Computed values

Compound & Space group & Functional & Calculated gap of one spin [eV] \\
\hline
Ba$_{3}$Pt$_{2}$InO$_{9}$ (barium platinum indium oxide) & No. 194 & HSE06 & 3.02 \\
Fe4Ni2GeSi & P-4m2 & HSE06 & 0.85 \\
Cu$_{3}$FeSe$_{4}$ (copper iron selenide) & No. 215 & HSE06 & 1.76 \\
CsK$_{4}$Ag$_{3}$F$_{12}$ (cesium potassium silver fluoride) & No. 204 & HSE06 & 4.27 \\
CoSeS & No. 31 & HSE06 & 2.40 \\
IrMnBr₆ & P3̄1m, trigonal & HSE06 & 3.14 \\
Cs$_{3}$CaV$_{2}$O$_{8}$ (cesium calcium vanadium oxide) & No. 12 & HSE06 & 5.62 \\
gersdorffite-P213 (nickel arsenic sulfide) & - & HSE06 & 2.21 \\
Pu$_{3}$As$_{2}$O$_{2}$ & No. 12 & HSE06 & 1.61 \\
Rb$_{3}$LiZn$_{2}$F$_{9}$ (rubidium lithium zinc fluoride) & No. 164 & HSE06 & 8.21 \\
Mn$_{3}$FeS$_{6}$ (manganese iron sulfide) & No. 148 & HSE06 & 2.61 \\
NaMg$_{3}$(CO$_{3}$)$_{4}$ & No. 155 & HSE06 & 7.50 \\